{"compound": "AlIn2GaPSb3", "space_group": "Pm", "method": "MACE-MPA-0 (machine-learned potential)", "formation energy per atom [eV/atom]": -0.12}
{"compound": "ordered GeTe₀.₂₅Se₀.₇₅", "space_group": "Pmn2₁, #31", "method": "r²SCAN+rVV10", "formation energy per atom [eV/atom]": -0.13}
{"compound": "C₂₄H₂₄CoN₆O₄", "space_group": "P-1, #2", "method": "r²SCAN+rVV10", "formation energy per atom [eV/atom]": -0.17}
{"compound": "Cs2SiCl6", "space_group": "Fm-3m", "method": "r²SCAN+rVV10", "formation energy per atom [eV/atom]": -1.89}
{"compound": "NaPd₄Cd₈", "space_group": "I4/mmm, #139", "method": "r²SCAN", "formation energy per atom [eV/atom]": -0.34}
{"compound": "Ti4SnSb", "space_group": "I4mm", "method": "r²SCAN", "formation energy per atom [eV/atom]": -0.45}
{"compound": "Sr2TcO4", "space_group": "I4/mmm", "method": "r²SCAN", "formation energy per atom [eV/atom]": -2.62}
{"compound": "Ni₃B", "space_group": "R-3c, #167", "method": "r²SCAN", "formation energy per atom [eV/atom]": -0.07, "measured": "Ni3B (orthorhombic, Pnma): formation enthalpy = -88.9 kJ/mol (298 K)"}
{"compound": "CaCe2N3", "space_group": "P63/mmc", "method": "r²SCAN", "formation energy per atom [eV/atom]": -1.54}
{"compound": "Cs₂Hg₃Ge₂S₈", "space_group": "P-1, #2", "method": "r²SCAN+rVV10", "formation energy per atom [eV/atom]": -0.67}
{"compound": "HfAg₂Zn", "space_group": "Fm-3m, #225", "method": "r²SCAN", "formation energy per atom [eV/atom]": -0.01}
{"compound": "CsLiPu₂S₄", "space_group": "Cmcm, #63", "method": "r²SCAN+rVV10", "formation energy per atom [eV/atom]": -1.94}
{"compound": "NbW₂Mo₃", "space_group": "Imma, #74", "method": "r²SCAN", "formation energy per atom [eV/atom]": -0.05}
{"compound": "BiAsO₄", "space_group": "Pmn2₁, #31", "method": "r²SCAN", "formation energy per atom [eV/atom]": -1.39, "measured": "BiAsO4 (phase not stated): formation enthalpy = -795.21 kJ/mol (298.15 K)"}
{"compound": "FrTiCl₃", "space_group": "C2/m, #12", "method": "r²SCAN+U+rVV10", "formation energy per atom [eV/atom]": -2.09}
{"compound": "In₃Ga₃Se₄Te₂", "space_group": "Cm, #8", "system": "2D sheet, 1 layer", "method": "LDA", "remark": "doubtful: it includes the strain energy of another functional's geometry", "formation energy per atom [eV/atom]": -0.38}
{"compound": "CdTiGa₂", "space_group": "P4/mmm, #123", "method": "GGA-PBEsol", "formation energy per atom [eV/atom]": -0.28}
{"compound": "TiMoTaC3", "space_group": "C2/c", "method": "GGA-PBEsol", "formation energy per atom [eV/atom]": -0.57}
{"compound": "Ag₂AuCu₅", "space_group": "Cmmm, #65", "method": "GGA-PBEsol", "formation energy per atom [eV/atom]": 0.05}
{"compound": "C₁₃H₁₆O₄S", "space_group": "P2₁, #4", "method": "r²SCAN+rVV10", "formation energy per atom [eV/atom]": -0.20}
{"compound": "AlTa₂Te₄", "space_group": "P2₁/c, #14", "method": "r²SCAN+rVV10", "formation energy per atom [eV/atom]": -0.47}
{"compound": "NiCu₂", "space_group": "Cmcm, #63", "method": "r²SCAN", "formation energy per atom [eV/atom]": 0.05}
{"compound": "YRhB₄", "space_group": "Pbam, #55", "method": "r²SCAN", "formation energy per atom [eV/atom]": -0.67}
{"compound": "V₃NiP₂", "space_group": "Pm, #6", "method": "r²SCAN", "formation energy per atom [eV/atom]": -0.84}
{"compound": "Ba₂IrBiN", "space_group": "P4/mmm, #123", "method": "r²SCAN+rVV10", "formation energy per atom [eV/atom]": -0.81}
{"compound": "KZn(CO₃)F", "space_group": "P-6c2, #188", "method": "r²SCAN", "formation energy per atom [eV/atom]": -2.01}
{"compound": "PdPt₂Ga₆", "space_group": "P-3m1, #164", "method": "r²SCAN", "formation energy per atom [eV/atom]": -0.56}
{"compound": "NaRhO₂", "space_group": "Fd-3m, #227", "method": "GGA-PBEsol", "formation energy per atom [eV/atom]": -1.21}
{"compound": "HfAg", "space_group": "P4/nmm, #129", "method": "r²SCAN+rVV10, corrected for spin-orbit coupling", "formation energy per atom [eV/atom]": -0.12}
{"compound": "YCuS₂", "space_group": "P2/m, #10", "method": "r²SCAN", "formation energy per atom [eV/atom]": -1.60}
{"compound": "AgInZrF8", "space_group": "P-1", "method": "HSE", "formation energy per atom [eV/atom]": -2.93}
{"compound": "NaZr2BiTe2", "space_group": "R-3m", "method": "HSE", "formation energy per atom [eV/atom]": -0.82}